First-principles data

DFT-HSE06 predicts that C₂₄H₄₀N₂Si₂ (P1̄, no. 2) has a calculated E_gap of 4.2 eV.
r²SCAN+rVV10 gives the (101̄4) facet of InCdSbTe (R3m, no. 160) a surface energy γ of 0.6 J/m^2.
DFT-HSE06 predicts that GaCuPdLa (R3m, no. 160) has a density of states within about 0.2 eV of the Fermi energy of 0.608 states/eV per atom and an average band velocity magnitude at E_F of 5.447 10⁵ m/s.
r²SCAN+rVV10 gives GdKGeS₄ (P2₁, no. 4) a K root mean square displacement (1D RMSD) at 298 K of 0.164 Å, a Gd root mean square displacement (1D RMSD) at 298 K of 0.104 Å, a Ge root mean square displacement (1D RMSD) at 298 K of 0.102 Å and a S root mean square displacement (1D RMSD) at 298 K of 0.117 Å.
DFT-r2SCAN gives Fe₂CeSi₂ (I4/mmm, no. 139) an ε″ (interband, 3 eV) of 11 and an ε″ (interband, 5 eV) of 9.0.
r²SCAN+rVV10 gives Bi₂AlBa (Cmcm, no. 63) a reflectance at 450 nm of 50 %, a reflectance at 550 nm of 49 %, a reflectance at 633 nm of 48 % and a reflectance at 650 nm of 48 %.
rigid-ion Morse (force field) gives SrCaSc4O8 (F-43m) (+2.25% biaxial strain in the (110) plane, other dimensions held) a strain-induced change in total energy of 12.80 meV per atom and an average of the two in-plane principal stresses (tension taken as positive) of 6.206 GPa.
r²SCAN+rVV10 gives ordered SnSe₁.₅S₀.₅ (Pmn2₁, no. 31) a mean net atomic charge of Sn from Bader analysis of 1.45 e, a mean net atomic charge of Se from Bader analysis of -0.68 e and a mean net atomic charge of S from Bader analysis of -0.85 e.
DFT-r2SCAN predicts that Al₄AuRhY₂ (Amm2, no. 38) has an Y 4d partial density of states at the Fermi level per eV per Y atom of 0.62, a Rh 4d partial density of states at the Fermi level per eV per Rh atom of 0.29, an Au 5d partial density of states at the Fermi level per eV per Au atom of 0.059 and an Al 3p partial density of states at the Fermi level per eV per Al atom of 0.28.
DFT-r2SCAN predicts that Mg₂ScY (P4/mmm, no. 123) has a width of the hyperbolic frequency range of 0.00 eV and an average interband contribution to Im(ε) in the 800–2500 nm range of 21.
r²SCAN+U predicts that Er2V2O7 (Fd-3m) (remark: 4f levels left out) has an E above hull of 37 meV per atom, a crystallographic density D_x of 7.43 g cm⁻³ and a net magnetisation without the 4f contribution of 2 μB per formula unit.
a dielectric-dependent hybrid+SOC predicts that a PbHfO₃/La₀.₅Y₀.₅InO₃ heterostructure on La₀.₅Y₀.₅InO₃(001) (remark: this method failed a lab check: barrier for electrons) has a ΔE_c (La₀.₅Y₀.₅InO₃ relative to PbHfO₃) of 0.605 eV.